## V₄Os (R3̄m)
r2SCAN results
magnetic moment: 0.00 μB/formula unit

## In₂VO₅ (Pna2₁)
r2SCAN+U results
remark: the magnetic order is undecided
magnetic moment: 1.00 μB/formula unit

## Cu₃TaS₄ (P4̄3m)
r2SCAN results
magnetic moment: 0.00 μB/formula unit

## Ba₈Ni (I4̄m2)
r2SCAN results
magnetic moment: 0.44 μB/formula unit

## K₂MgFeF₆ (C2/m)
PBEsol results
remark: another spin order may be lower
magnetic moment: 4.0 μB/formula unit

## Ni₂CuAl (P4/mmm)
r2SCAN results
magnetic moment: 0.00 μB/formula unit

## Co₂Pd₅PbSeS (I4mm)
r2SCAN results
magnetic moment: 2.85 μB/formula unit

## IrCo₅ (P6̄2m)
HSE12 results
magnetic moment: 11.73 μB/formula unit

## Sb₂FeGaO₆ (R3)
HSE06 results
remark: another spin order may be lower
magnetic moment: 5.0 μB/formula unit

## Li₃TlO₂ (P2₁/m)
r2SCANh results
magnetic moment: 0.00 μB/formula unit

## LaF3 (Pmmn)
r2SCAN results
magnetic moment: 0.00 μB/formula unit

## Mn2NiAl3 (P4/mmm)
rSCAN results
remark: other calculations of this phase find no net moment
magnetic moment: 5.43 μB/formula unit